DFT results

[r2SCANh] trigonal Mo2WO6 (#162): magnetic moment = 0.00 μB/formula unit
[r²SCAN] trigonal Be2MnZrB2 (#164): magnetic moment = 2.23 μB/formula unit
[r2SCAN+U] cubic TiFeSr2O6 (#225): magnetic moment = 0.00 μB/formula unit
[r²SCAN] tetragonal Rh2CoFe5 (#139): magnetic moment = 18.61 μB/formula unit